{"formula": "NaSc(CN2)2", "sg": "P2/m", "xc": "r²SCAN+rVV10", "average volume per atom [Å³ per atom]": 12}